| Compound | Symmetry | Functional | Enthalpy of formation [eV atom⁻¹] |
|---|---|---|---|
| AgCuCdSiTe4 | I-4 | GGA-PBEsol | -0.13 |
| HfNbSi | P4/nmm, no. 129 | r²SCAN | -0.74 |
| SrMg2InGe | I4mm, no. 107 | GGA-PBEsol | -0.40 |
| Ba3BiRu2O9 | P-3m1, no. 164 | r²SCAN | -2.03 |
| NiPS3 | C2/m, no. 12 | r2SCAN+D3 | -0.43 |
| ZnMnSnO4 | P4122, no. 91 | r2SCAN+U | -1.90 |
| YCuGa4 | Cmcm, no. 63 | r²SCAN | -0.41 |
| SrGaAlTe4 | P4/nbm, no. 125 | WC | -0.78 |
| Hf2Pd8P | Immm, no. 71 | r²SCAN | -0.73 |
| ordered CuIn0.5Al0.5Te2 | I-42m, no. 121 | r2SCAN+rVV10 | -0.36 |
| BaZn13 | Fm-3c, no. 226 | r²SCAN | -0.22 |
| Al15Ti8SbO40 | Pm, no. 6 | HSE | -3.04 |